First-principles data

crystal	space group	functional	remark	result
tetragonal zircon BVO	#141	DFT (PBEsol)	-	unit cell volume (24 atoms) 342.0 Å³
K$_2$NaFeO$_3$	#64	r2SCAN meta-GGA	-	volume of the conventional unit cell 924.6 Å³; number of formula units Z 8; volume per atom 16.51 Å³
A7 antimony	-	DFT (PBE)	-	conventional cell volume (hexagonal axes) 190.6 Å³; number of atoms in the cell 6; volume per atom 31.76 Å³
LaGaTe2	P21/m	r2SCAN meta-GGA	-	volume of the conventional unit cell 239.5 Å³; number of formula units Z 2
YAg$_2$In	#225	OFR2	-	volume of the conventional unit cell (Z = 4) 327.3 Å³
Hf3Zr3CoAlIn	P-6	mBEEF	-	cell volume 179.6 Å³; number of atoms in the cell 9
CdH$_2$	#60	DFT-LDA	-	cell volume V 129.2 Å³; number of formula units Z 4
KN3	P4/mmm	r2SCAN meta-GGA	-	cell volume (Z = 1) 68.88 Å³; volume per atom 17.22 Å³
AgScSe2	R-3m	r2SCAN meta-GGA	-	cell volume V (hexagonal axes) 264.2 Å³; number of atoms in the cell 12
Cs$_2$AuBi	#63	MACE-MPA-0 (machine-learned potential)	-	cell volume V 733.2 Å³; number of atoms in the cell 16
MoPb$_2$	#181	MACE-MPA-0 (machine-learned potential)	-	unit cell volume (9 atoms) 203.0 Å³; volume per atom 22.56 Å³
W$_2$Fe$_3$P	#194	SevenNet-0 (machine-learned potential)	-	conventional cell volume (Z = 2) 145.1 Å³; volume per atom 12.09 Å³
Rn	#225	PET-MAD-S 1.6+D3(BJ) (machine-learned potential)	-	unit cell volume 266.1 Å³; number of atoms in the cell 4
In$_2$HfCl$_6$	#164	r2SCAN+rVV10	-	volume of the unit cell 240.6 Å³; number of formula units Z 1
wurtzite CdTe	P63mc	DFT (PBEsol)	-	cell volume 135.5 Å³; number of atoms in the cell 4
BaAu2Cu3	P6/mmm	r2SCAN meta-GGA	-	unit cell volume (Z = 1) 114.7 Å³
Ru3Pt	Pm-3m	DFT (PBEsol)	-	cell volume V 54.81 Å³; number of atoms in the cell 4
LiSr$_3$NbO$_6$	#167	revPBE	-	cell volume (hexagonal axes, Z = 6) 977.0 Å³; volume per atom 14.80 Å³
KCs$_2$P	#225	PET-OMat-S+D3(BJ) (machine-learned potential)	-	volume of the unit cell 602.0 Å³; number of atoms in the cell 16
ZnAl$_2$O$_4$ (zinc aluminate)	#148	r2SCAN0	-	volume of the unit cell (hexagonal axes, 126 atoms) 1503 Å³
RbMgSb	P4/nmm	PET-OMAD-S (machine-learned potential)	-	unit-cell volume 198.2 Å³; number of formula units Z 2; volume per atom 33.03 Å³
LaCoIr	#74	MACE-MPA-0 (machine-learned potential)	-	unit-cell volume 215.9 Å³; number of formula units Z 4
Mo2PoO8	P3m1	r2SCAN+D4	-	unit cell volume (Z = 1) 158.7 Å³
Li (lithium metal)	#225	DFT (PBEsol)	doubtful: the k-mesh, or the interpolation on it, may be too coarse	conventional cell volume (4 atoms) 80.72 Å³; volume per atom 20.18 Å³
InTe (indium monotelluride)	#12	PBE+D3(BJ)	-	unit cell volume (Z = 4) 244.2 Å³
Y6Bi17NiO36	P1	r2SCAN meta-GGA	-	unit cell volume 1023 Å³; number of atoms in the cell 60
CaPbBi$_2$As$_2$O$_{12}$	#5	r2SCAN meta-GGA	-	volume of the unit cell (Z = 2) 497.2 Å³; volume per atom 13.81 Å³
CaMgPtSn	#36	r2SCAN meta-GGA	-	volume of the unit cell (16 atoms) 354.7 Å³
WPdTe3Se	P3m1	PET-OMAD-S (machine-learned potential)	-	unit cell volume 140.3 Å³; number of formula units Z 1
ZnSi$_2$N$_2$	#61	r2SCAN meta-GGA	-	unit-cell volume 311.0 Å³; number of atoms in the cell 20; volume per atom 15.55 Å³
C6H7FO3	P1	rVV10	-	volume of the unit cell (17 atoms) 137.0 Å³
MgGaN	#129	PET-OMat-S (machine-learned potential)	-	conventional cell volume 77.76 Å³; number of atoms in the cell 6